First-principles data

tetragonal LaOF, Cl_O defect / HSE / charge-state transition level (+/0) referenced to the VBM: 5.45 eV / charge-state transition level (+/0) under the CBM: 0.92 eV / charge-state transition level (0/−) referenced to the VBM: 5.70 eV / charge-state transition level (0/−) under the CBM: 0.67 eV
Sr2Ge3O8 [C2/m], Li_Sr defect / r2SCAN with HSE06 band edges / charge-state transition level (0/−) referenced to the VBM: 1.19 eV / charge-state transition level (0/−) under the CBM: 3.48 eV
Sr3Mg2Cu2As4 [P-3m1], V_Cu defect / r2SCAN with HSE06 band edges / charge-state transition level (0/−) referenced to the VBM: 0.02 eV / charge-state transition level (0/−) under the CBM: 0.98 eV
Ta2Ni3S8 [Pbam], Ni_Ta defect / HSE / charge-state transition level (0/−) referenced to the VBM: 0.91 eV / charge-state transition level (0/−) under the CBM: 0.18 eV
Ga2SbP [I-42d], interstitial Sb / r2SCAN with HSE06 band edges / charge-state transition level (+/0) referenced to the VBM: 0.47 eV / charge-state transition level (+/0) under the CBM: 1.13 eV
SrLaAgSe2S [Cmcm], F_Se defect / r2SCAN+rVV10 with HSE06 band edges (remark: further charges may be stable) / charge-state transition level (+/−) referenced to the VBM: 1.98 eV / charge-state transition level (+/−) under the CBM: 0.33 eV
YAgSe2 [P212121], Zr_Y defect / HSE / charge-state transition level (+/0) referenced to the VBM: 1.36 eV / charge-state transition level (+/0) under the CBM: 0.70 eV / charge-state transition level (0/−) referenced to the VBM: 2.01 eV / charge-state transition level (0/−) under the CBM: 0.05 eV
monoclinic HfO2, (Mg_Hf–Sr_Hf) defect complex / HSE (remark: the host may rearrange around Mg_Hf–Sr_Hf(+1); a lower state of Mg_Hf–Sr_Hf(+1) may be missing; the host may rearrange around Mg_Hf–Sr_Hf(0)) / charge-state transition level (+/0) referenced to the VBM: 0.69 eV / charge-state transition level (+/0) under the CBM: 5.00 eV
Sr2TaN3 [C2/c], Sr_i defect / r2SCAN with HSE06 band edges (remark: further charges may be stable) / charge-state transition level (2+/+) referenced to the VBM: 2.39 eV / charge-state transition level (2+/+) under the CBM: 1.12 eV / charge-state transition level (+/0) referenced to the VBM: 2.72 eV / charge-state transition level (+/0) under the CBM: 0.79 eV
CuPt-ordered In2AsP [R3m], V_P defect / r2SCAN+rVV10 with HSE06 band edges / charge-state transition level (+/0) referenced to the VBM: 0.54 eV / charge-state transition level (+/0) under the CBM: 0.29 eV / charge-state transition level (0/−) referenced to the VBM: 0.63 eV / charge-state transition level (0/−) under the CBM: 0.20 eV
Na2PdO2 [Immm], Na_Pd defect / r2SCAN with HSE06 band edges / charge-state transition level (0/−) referenced to the VBM: 1.15 eV / charge-state transition level (0/−) under the CBM: 1.96 eV
HgInAsSe [R3m], Hg_In defect / r2SCAN+rVV10 with HSE06 band edges / charge-state transition level (0/−) referenced to the VBM: 0.02 eV / charge-state transition level (0/−) under the CBM: 0.18 eV
La3BO3N2 [Pnma], O_N defect, Wyckoff position 4c at (0.23, 0.25, 0.53) / HSE / charge-state transition level (+/0) referenced to the VBM: 2.13 eV / charge-state transition level (+/0) under the CBM: 0.01 eV
hafnon (HfSiO4), (B_Si–Si_Hf) defect complex / HSE (remark: the host may rearrange around B_Si–Si_Hf(+2)) / charge-state transition level (2+/0) referenced to the VBM: 0.49 eV / charge-state transition level (2+/0) under the CBM: 6.75 eV
brannerite-type CdV2O6 [C2/m], interstitial V / r2SCAN with HSE06 band edges (remark: further charges may be stable) / charge-state transition level (2+/+) referenced to the VBM: 2.98 eV / charge-state transition level (2+/+) under the CBM: 0.71 eV
CaAgP [P-62m], Si_P defect, Wyckoff site 1a, x = 0, y = 0, z = 0 / r2SCAN with HSE06 band edges / charge-state transition level (0/−) referenced to the VBM: 0.02 eV / charge-state transition level (0/−) under the CBM: 0.13 eV